crystal & space group & functional & remark & result \\
\hline
WIr2 & Cm & LDA & - & net moment 0.00 μB/formula unit \\
AlGaK2Te4 & P4_2/mcm & r2SCAN+rVV10 & - & total magnetic moment per formula unit 0.00 μB \\
MoCrSi4C6 & P3m1 & r²SCAN & another spin order may be lower & net moment per formula unit 2.05 μB \\
In7Cu4Co & Cmm2 & r²SCAN & another spin order may be lower & magnetic moment 1.38 μB/formula unit \\
HfCdCsPSe2 & Cmcm & r2SCAN+rVV10 & - & total magnetic moment 0.00 μB per formula unit \\
CaSbS2Br & C2/m & r2SCAN+rVV10 & - & total spin moment 0.00 μB/formula unit \\
GdAu3 & Fm-3m & PBE & - & total magnetic moment per formula unit 7.03 μB \\
ZnPb2TeO6 & R-3 & r²SCAN & - & net moment per formula unit 0.00 μB \\
VLiF4 & P2_1/c & PBE+U & - & magnetic moment 2.00 μB/formula unit \\
Mo2CoB2 & Immm & r²SCAN & - & total spin moment 0.00 μB per formula unit \\
Mo2VN4 & P2_12_12 & r²SCAN & - & magnetic moment 0.00 μB/formula unit \\
copper(II) tetracyanonickelate & Cmmm & r²SCAN & - & magnetic moment 0.00 μB per formula unit \\